Computed values

Calculations on Au2CoGeS4 (space group Pmn21) (spins alternating (001) planes) with GGA-PBEsol yield a net magnetization of 0.00 μ_B/atom.
With r²SCAN, we obtain for the magnesium aluminum silicide MgAl2Si2 (space group No. 164) a net magnetization of 0.00 μ_B/atom.
Calculations on the gold tin molybdenum sulfide Au2SnMoS6 (space group No. 44) with r²SCAN+rVV10 yield a net magnetization of 0.00 μ_B/atom.
With HSE, we obtain for Rb3CrNb4(PO4)8 (space group No. 1) (remark: the magnetic order is undecided) a net magnetization of 0.10 μ_B/atom.
With r²SCAN, we obtain for the Ni-Pd-Be compound Ni2Pd3Be3 (space group No. 123) a net magnetization of 0.00 μ_B/atom.
Calculations on the nickel tungsten oxide NiWO4 (space group No. 7) with r²SCAN+U+rVV10 yield a net magnetization of 0.00 μ_B/atom.
Calculations on the lead titanium oxide PbTi2O6 (space group No. 60) with r²SCANh yield a net magnetization of 0.00 μ_B/atom.
With r²SCAN, we obtain for rock-salt RbF (space group Fm-3m) a net magnetization of 0.00 μ_B/atom.
Calculations on the Fe-Zn compound Fe7Zn (space group No. 225) with r²SCAN yield a net magnetization of 2.40 μ_B/atom.
Calculations on the gadolinium iridium bromide Gd11Ir3Br15 (space group No. 176) with r²SCAN+rVV10 yield a net magnetization of 0.00 μ_B/atom.
Calculations on the Rh-Co-Ni compound Rh3Co4Ni (space group No. 6) with SOGGA yield a net magnetization of 1.10 μ_B/atom.
With PBE+D3, we obtain for the lutetium cobalt carbide LuCoC2 (space group No. 38) a net magnetization of 0.00 μ_B/atom.
With r²SCAN, we obtain for the Ti-W compound TiW (space group No. 65) a net magnetization of 0.14 μ_B/atom.
With r²SCAN+U+rVV10, we obtain for ScCrO2Cl2 (space group No. 25) a net magnetization of 0.50 μ_B/atom.
Calculations on vacancy-ordered double perovskite Rb2PtI6 with r²SCAN yield a net magnetization of 0.00 μ_B/atom.
Calculations on the V-Mn-Ru compound VMn2Ru3 (space group No. 123) with r²SCAN yield a net magnetization of 0.00 μ_B/atom.
With r²SCAN+U, we obtain for double perovskite Ba2NiMoO6 a net magnetization of 0.00 μ_B/atom.
Calculations on YCoGa3 (space group Pm-3m) with r²SCAN yield a net magnetization of 0.07 μ_B/atom.
With r²SCAN+U, we obtain for inverse spinel NiAl2O4 (space group No. 74) a net magnetization of 0.00 μ_B/atom.
Calculations on the cesium vanadium arsenide Cs6VAs4 (space group No. 186) with r²SCAN+rVV10 yield a net magnetization of 0.00 μ_B/atom.
Calculations on Na2BeF4 (space group Ama2) with r²SCAN yield a net magnetization of 0.00 μ_B/atom.
Calculations on the calcium manganese oxide Ca4Mn2O7 (space group No. 64) with r²SCAN+U yield a net magnetization of 0.00 μ_B/atom.
Calculations on the rubidium iridium chloride Rb2IrCl6 (space group No. 225) with r²SCAN+rVV10 yield a net magnetization of 0.11 μ_B/atom.
With r²SCAN, we obtain for the Mo-Pt-Co compound Mo3Pt3Co2 (space group No. 25) (sheared by +4.5% between the [001] and [100] axes) a net magnetization of 0.44 μ_B/atom.